* orthorhombic GeMo₃C₃Sn in Amm2: BEEF-vdW unit cell volume 258.7 Å³, number of atoms in the cell 16
* rhombohedral barium tellurite in R3m: r2SCAN unit cell volume (hexagonal axes, 15 atoms) 277.8 Å³
* rhombohedral nickel(II) selenide: r2SCAN unit cell volume (hexagonal axes) 283.9 Å³, number of formula units Z 9, volume per atom 15.77 Å³
* tetragonal PbCuAg₂Te₄ in I4̄2m: PBEsol unit cell volume (Z = 2) 490.4 Å³
* fcc aluminium: r2SCAN unit cell volume (4 atoms) 63.48 Å³
* trigonal Al₂GaAg₂C in P3̄: r2SCAN unit cell volume (Z = 9) 847.8 Å³
* orthorhombic C2A in Immm: PBEsol unit cell volume 312.7 Å³, number of atoms in the cell 18
* tetragonal In₅PtCa in P4/mmm: r2SCAN unit cell volume (Z = 1) 166.2 Å³
* trigonal CoLaPoO₆ in P312: HSE06 unit cell volume 121.3 Å³, number of atoms in the cell 9
* Ti2SiGe in P2/m: PET-OMat-S (machine-learned potential) unit cell volume 61.75 Å³, number of formula units Z 1
* chalcopyrite NaPN₂ in I4̄2d: r2SCAN unit cell volume (16 atoms) 172.5 Å³
* cubic SnPtPdLu in F4̄3m: r2SCAN unit cell volume (16 atoms) 297.4 Å³
* orthorhombic Cu₅Pd₆Si in Cmmm: r2SCAN unit cell volume 316.1 Å³, number of atoms in the cell 24
* tetragonal GaZn₇Sr₂ in P4̄m2: r2SCAN unit cell volume (10 atoms) 200.3 Å³
* tetragonal Zn₂Na₂O₃ in P4₃2₁2: r2SCAN unit cell volume (28 atoms) 354.8 Å³
* tetragonal MnCrV₂Ta₂ in P4mm: PBEsol unit cell volume 82.78 Å³, number of formula units Z 1